Computed values

HSE06 run on Ta2Cu (P21/m) finished: cell volume = 96.77 Å³, number of atoms in the cell = 6, volume per atom = 16.13 Å³
MACE-MPA-0 (machine-learned potential) run on Al4SiO8 (C2/m) finished: cell volume (Z = 2) = 254.9 Å³, volume per atom = 9.803 Å³
r2SCAN+rVV10 run on Ag2Sr (P6/mmm) finished: cell volume = 77.76 Å³, number of formula units Z = 1
HSE06 run on SnTi2Ba2O8 (C2/m) finished: cell volume (Z = 2) = 390.6 Å³
r²SCAN run on aluminum titanate (Al2TiO5) (Pbam) finished: cell volume = 183.4 Å³, number of formula units Z = 2
MACE-MPA-0 (machine-learned potential) run on MgPt3 (Pm-3m) finished: cell volume = 61.94 Å³, number of atoms in the cell = 4, volume per atom = 15.49 Å³
r²SCAN run on AuGeN (P21/m) finished: cell volume = 1181 Å³, number of formula units Z = 26
LDA run on Mg21Sr10Ge15 (I4/m) finished: cell volume (Z = 2) = 2122 Å³
PBEsol run on AuCu3-type Tl3Y (Pm-3m) finished: cell volume = 102.2 Å³, number of atoms in the cell = 4
r²SCAN run on NaY4BiTe4 (R-3m) finished: cell volume (hexagonal axes, Z = 3) = 921.3 Å³
r²SCAN run on Ga3InBSb5 (R3m) finished: cell volume (hexagonal axes, Z = 3) = 838.1 Å³
PBE run on BaCaSb4 (Pm) finished: cell volume = 196.8 Å³, number of formula units Z = 1, volume per atom = 32.81 Å³
r²SCAN run on Mo4ThNa4O16 (I41/a) finished: cell volume = 1544 Å³, number of atoms in the cell = 100
rev-vdW-DF2 run on Si2C3 (R3m) finished: cell volume (hexagonal axes) = 294.1 Å³, number of formula units Z = 6, volume per atom = 9.803 Å³
PBEsol run on NiCo7 (Immm) finished: cell volume = 166.5 Å³, number of formula units Z = 2
PBEsol run on ordered Mg0.5Hg0.5S (Cm) finished: cell volume (16 atoms) = 381.5 Å³, volume per atom = 23.85 Å³
PBEsol run on InCu2Ca (Pmma) finished: cell volume (8 atoms) = 148.9 Å³, volume per atom = 18.61 Å³
SevenNet-l3i5 (machine-learned potential) run on HfGe2N4 (R3m) finished: cell volume (hexagonal axes, 42 atoms) = 485.1 Å³
PBEsol run on Cu4TiHf2Si4 (Immm) finished: cell volume (22 atoms) = 308.6 Å³
r²SCAN run on HfZr2N4 (Pnma) finished: cell volume = 327.3 Å³, number of formula units Z = 4
WC run on MgRbH2F (P4/mmm) finished: cell volume (Z = 1) = 68.04 Å³
SevenNet-l3i5 (machine-learned potential) run on NbScSr2O6 (Fm-3m) finished: cell volume (Z = 4) = 549.5 Å³
PET-OMAD-S (machine-learned potential) run on tantalum carbide (TaC) (P63/mmc) finished: cell volume (4 atoms) = 51.68 Å³, volume per atom = 12.92 Å³
r²SCAN run on Zn3CdS3Se (Cm) finished: cell volume (16 atoms) = 347.9 Å³